Computed values

When the neutral point defect V(S) in Pm6CuS5 (C2/m) (S-rich conditions) is calculated with r2SCAN, the formation energy is 5.04 eV.
When the neutral point defect Sn(Sr) in Sr2HfSnO6 (P21/c) (relative to the pure elements, supercell of 40 atoms) is calculated with LDA (remark: doubtful: it includes the strain energy of another functional's geometry), the formation energy is 5.01 eV.